Computed values

r2SCAN predicts that pyrochlore bismuth platinate has a bulk modulus of 199 GPa.